Computed values

Sb2Se2S [R-3m, No. 166]
functional: r2SCAN+rVV10
electron effective mass m*: 0.15 mₑ